| compound | space group | method | θD from the mean sound velocity [K] |
|---|---|---|---|
| SrPb2Te3 | P-3m1 | DFT-PBEsol | 184.8 |